| formula | symmetry | case | method | remark | result |
|---|---|---|---|---|---|
| GdGaGe2O7 | P21/c | - | r²SCAN shifted to the HSE06 gap | - | refractive index for 589 nm light polarised at an angle of 40° to the a-axis 1.84; refractive index n for 589 nm light polarised at 12° to the c axis 1.86; nb(589 nm) 1.90 |
| Mn2AlB2 MAB phase | Cmmm | spins 120° spiral | PBEsol | - | total magnetic moment per atom 0.00 μB/atom |
| xenon | Im-3m | - | HSE06+D3 | doubtful | harmonic mean of the directional hole effective masses 2.070 mₑ |
| Ni3N(0001)/Cu3Al(100) stack | - | - | r²SCAN+rVV10 | - | ideal work of separation 4.43 J m-2; minimum interfacial distance 2.45 Å; contact potential difference 0.484 eV |